formula & space group & theory & result \\
\hline
Y4N2BrCl5 & Cm & GGA-PBEsol & cell volume (24 atoms) 543.7 Å³ \\
SnCSi6 & #111 & GGA-PBE & cell volume (Z = 1) 152.1 Å³; volume per atom 19.01 Å³ \\
orthorhombic copper zinc germanium sulfide & - & PET-OMAD-S (machine-learned potential) & cell volume 290.6 Å³; number of formula units Z 2; volume per atom 18.16 Å³ \\
IrSc2 & #139 & AM05 & cell volume (Z = 2) 116.9 Å³ \\
Zn3BeS4 & #215 & MS2 & cell volume (8 atoms) 145.5 Å³ \\
SrSiF6 (strontium hexafluorosilicate) & #166 & r2SCAN+U & cell volume (hexagonal axes) 279.4 Å³; number of atoms in the cell 24 \\
Mn5SiB2 & #140 & r²SCAN & cell volume (32 atoms) 324.2 Å³ \\
ZnWO4 & C2/c & r2SCAN+rVV10 & cell volume (24 atoms) 282.6 Å³ \\
Sn5Co4 & #12 & r²SCAN & cell volume 1267 Å³; number of formula units Z 8 \\
Zn6SSe3Te2 & #156 & r²SCAN & cell volume 289.0 Å³; number of atoms in the cell 12; volume per atom 24.08 Å³ \\
Sn2Li2Se3 & #12 & r²SCAN & cell volume 346.6 Å³; number of atoms in the cell 14; volume per atom 24.75 Å³ \\
MoSiN2S & #156 & r2SCAN+rVV10 & cell volume 62.35 Å³; number of formula units Z 1 \\
Sn2AuCs2 & #82 & r²SCAN & cell volume 1014 Å³; number of formula units Z 4 \\
AlScN2 & #156 & PBE+rVV10L & cell volume 49.99 Å³; number of formula units Z 1 \\
SrSeO4 (strontium selenate) & #88 & vdW-DF-cx & cell volume 338.6 Å³; number of formula units Z 4; volume per atom 14.11 Å³ \\
Ga2InAsP2 & #119 & GGA-PBEsol & cell volume 271.7 Å³; number of atoms in the cell 12 \\